Simulation summary

r2SCAN+rVV10 with the gap of HSE06, with independent particles run on CrN₂H₂ (#194) finished: highest principal refractive index at 1550 nm = 3.84